crystal, symmetry, case, measured, theory, remark, calculated energy band gap [eV]
RhIr2Ga8, C2/m, -, -, r²SCAN, -, 0.00
V4CdO10, Amm2, +0.75% uniaxial strain along [001], -, HSE06, doubtful, 1.64
Ti3Co2Rh, P4/mmm, -, -, r²SCAN, -, 0.00
Br2 Cl2 Pu1, "Cmmm, No. 65", -, -, HSE06, -, 2.12
tarbuttite (HZn2PO5), -, -, -, r²SCAN, -, 4.00
Ac1 C1 Cl1 N2, "P21/m, No. 11", -, -, HSE06, -, 5.05
Ho1 O4 Rb2 Y1, "P-3m1, No. 164", -, -, HSE06, 4f levels left out, 5.33
Cd2 Mg1 N4 W1, "I-42m, No. 121", lattice fixed to that of MgZn2WN4, -, PBEsol, -, 1.87
theta-Al2O3, C2/m, -, band gap 7.4 eV (θ), HSE06, -, 6.57
K2VBr6, Fm-3m, "(111) surface, 5.9 Å film", -, PBEsol, -, 0.00
gadolinium nickelate (GdNiO3), "R-3c, No. 167", -, -, r2SCAN+U, -, 0.00
Mo1 O7 Te1 Zn2, "P21, No. 4", at the r²SCAN equilibrium geometry, -, mBJ, -, 3.96